{"compound": "SrC3Br", "space_group": "P21/m", "system": "spin-orbit: if heavy", "method": "phonons alone in r2SCAN, at 300 K", "intrinsic (phonon-limited) resistivity ρ_e-ph at T = 300 K (r²SCAN plus SOC correction, if any) [μΩ cm]": 14.22, "r2SCAN electron mean free path at 300 K, including any spin-orbit correction [nm]": 22.4}
{"compound": "CuAu-type MgIn", "system": "spin-orbit: if heavy", "method": "phonons alone in r2SCAN, at 300 K", "intrinsic (phonon-limited) resistivity ρ_e-ph at T = 300 K (r²SCAN plus SOC correction, if any) [μΩ cm]": 5.39, "r2SCAN electron mean free path at 300 K, including any spin-orbit correction [nm]": 15.9}